Formula; Symmetry; Theory; Result
Ba2Zr2Al7Bi; P-3m1; r²SCAN; "theoretical density 4.42 g/cm³; energy above the convex hull of competing phases 126 meV/atom; E_coh per atom 4.08 eV atom⁻¹; total DOS at the Fermi energy 0.33 per eV per atom"
monoclinic MgCd₂Ni₂O₅; Cm, #8; GGA-PBEsol; "average DOS within approximately ±0.2 eV of the Fermi level 0.309 states/eV per atom; spin polarization near the Fermi level -36.00 %; maximum spin magnetic moment on a single atom 1.216 Bohr magnetons"